Simulation summary

CeGaI [P-3m1] | r2SCAN+rVV10 | volume of the unit cell (6 atoms) 188.3 Å³ | volume per atom 31.38 Å³